crystal, symmetry, functional, remark, result
Al₂O₃ (aluminum oxide), Pbcn, r2SCAN+D4, -, cell volume V 165.1 Å³; number of formula units Z 4; volume per atom 8.255 Å³
intermetallic Y₆Ni₂In, Immm, r²SCAN, -, cell volume V 926.6 Å³; number of atoms in the cell 36
intermetallic Ti₃Mo₂, R3̄m, optB88-vdW, -, cell volume V (hexagonal axes) 242.4 Å³; number of atoms in the cell 15
Fe3RuCo2Ni2, Fmm2, PBEsol, -, cell volume V 349.8 Å³; number of formula units Z 4
S, Pnnm, rev-vdW-DF2, -, cell volume V (24 atoms) 607.2 Å³; volume per atom 25.30 Å³
Na₂ZrGeO₅, P2₁/c, r²SCAN, -, cell volume V (Z = 8) 950.4 Å³
rock-salt CdS, Fm3̄m, r2SCANh, -, cell volume V 161.5 Å³; number of atoms in the cell 8
PtPdSi₄ (platinum palladium silicide), R3̄m, PET-OMat-S (machine-learned potential), -, "cell volume V (hexagonal axes, 18 atoms) 279.2 Å³"
intermetallic Ti₃In₂Sn, P4/mmm, r²SCAN, -, cell volume V (Z = 1) 115.7 Å³
Ga₂AlPAs₂, P3m1, PBE, -, cell volume V 136.1 Å³; number of formula units Z 1
intermetallic Sc₂CoAgSn₂, Pmc2₁, r2SCAN+rVV10, -, cell volume V (Z = 2) 237.0 Å³
HfGeSe3, Pnma, r2SCAN+rVV10, -, cell volume V 519.8 Å³; number of atoms in the cell 20
Ga3Al2AsP3Sb, C2, PBEsol, -, cell volume V 892.0 Å³; number of formula units Z 4; volume per atom 22.30 Å³
RaPtCl₆ (radium platinum chloride), R3̄m, mBEEF, -, "cell volume V (hexagonal axes, Z = 3) 675.6 Å³"
Cu4HfTe4, P-43m, r2SCAN+rVV10, -, cell volume V 219.5 Å³; number of formula units Z 1
HfSiC₂, P4̄m2, LAK, -, cell volume V 53.04 Å³; number of atoms in the cell 4; volume per atom 13.26 Å³
SrCaPtAg, F-43m, r²SCAN, -, cell volume V (Z = 4) 393.1 Å³
WAu2, Cmcm, r²SCAN, -, cell volume V 200.9 Å³; number of formula units Z 4
Ba₇Cr(O₂)₈, Cm, PBE0, -, cell volume V 812.2 Å³; number of formula units Z 2
alpha-VIr, -, HSEsol, -, cell volume V 105.3 Å³; number of formula units Z 4
Ni₃Si (nickel silicide), Pm3̄m, SevenNet-l3i5 (machine-learned potential), -, cell volume V 42.75 Å³; number of formula units Z 1
Hf3Ni3AlGeAs, C2221, r²SCAN, -, cell volume V (Z = 4) 597.2 Å³; volume per atom 16.59 Å³
intermetallic BaRh₃Ni₂, P6/mmm, r²SCAN, -, cell volume V 100.4 Å³; number of formula units Z 1
intermetallic Mn₂Fe₇, P3̄1m, PET-OMat-S (machine-learned potential), not the ground state, cell volume V 96.83 Å³; number of formula units Z 1